{"compound": "stannite Cu2ZnGeSe4", "space_group": "I-42m", "method": "DFT (LDA)", "unit cell volume [Å³]": 332.0, "number of formula units Z": 2}
{"compound": "TiV5", "space_group": "P-3m1", "method": "BEEF-vdW", "unit-cell volume (Z = 1) [Å³]": 84.16}
{"compound": "Be3Zn4S5Se2", "space_group": "R3m", "method": "PET-MAD-S 1.6+D3(BJ) (machine-learned potential)", "volume of the conventional unit cell (hexagonal axes) [Å³]": 751.2, "number of formula units Z": 3}
{"compound": "Sr3CaRh6Mg2", "space_group": "R3m", "method": "DFT-PBEsol", "volume of the conventional unit cell (hexagonal axes) [Å³]": 691.0, "number of formula units Z": 3, "volume per atom [Å³]": 19.19}
{"compound": "Sc5OsPd4", "space_group": "P4/mmm", "method": "DFT-PBEsol", "conventional cell volume (10 atoms) [Å³]": 171.2}
{"compound": "BaAuGa", "space_group": "P213", "method": "DFT-r2SCAN", "unit-cell volume [Å³]": 338.8, "number of atoms in the cell": 12, "volume per atom [Å³]": 28.23}
{"compound": "Cu2GeSe2S", "space_group": "Imm2", "method": "DFT-r2SCAN", "cell volume V [Å³]": 245.4, "number of atoms in the cell": 12}
{"compound": "Tm3YO6", "space_group": "Ibca", "method": "DFT-HSE06", "unit cell volume [Å³]": 1138, "number of atoms in the cell": 80}